Calculated properties

- BaSr2CaPt (space group P4/mmm): DFT (r2SCAN) volume 45.2 Å³ per atom